Calculated properties

When Ba4 Ir1 (space group Fdd2) is calculated with DFT (r2SCAN), the conventional cell volume is 2070 Å³ and the number of formula units Z is 8.

When Co1 O6 Sc2 Zr1 (space group Fm3̄m) is calculated with MACE-MPA-0 (machine-learned potential), the unit cell volume (40 atoms) is 474.7 Å³.

When O5 Os1 Tl2 (space group P6₃/m) is calculated with DFT (PBEsol), the unit cell volume (48 atoms) is 799.7 Å³.

When TaRhAl5 (space group P4/mmm) is calculated with DFT (r2SCAN), the volume of the unit cell (Z = 1) is 112.1 Å³.

We ran DFT (r2SCAN) on Ba1 O6 Pr1 Sb1 Zn1 (space group Pc) and found that its unit-cell volume (20 atoms) is 264.8 Å³.

We ran SevenNet-0 (machine-learned potential) on Ag1 Zr2 (space group I4/mmm) and found that its cell volume is 129.9 Å³ and its number of formula units Z is 2.

We ran LAK on Co1 Ni2 Si6 (space group Immm) and found that its cell volume (18 atoms) is 232.7 Å³.

We ran DFT (PBEsol) on C3 Ge1 Si4 (space group Pmn2₁) and found that its cell volume is 198.9 Å³ and its number of atoms in the cell is 16.